| Compound | Symmetry | System | Method | Result |
|---|---|---|---|---|
| Ca4Sb2Te | No. 122 | - | r2SCAN and r2SCAN+rVV10 | εs 17 |
| GdAgCs2Br6 | No. 225 | - | r2SCAN+rVV10 | shortest Gd–Br distance 2.80 Å; shortest Ag–Br distance 2.81 Å; shortest Cs–Br distance 3.96 Å |
| delafossite CuAlO2 | R-3m | +2% uniaxial strain along [1-100] | HSE | average lateral strain -0.345 % |
| HgCs2AsBr6 | No. 225 | - | r2SCAN+rVV10 | formation energy -1.1 eV atom⁻¹ |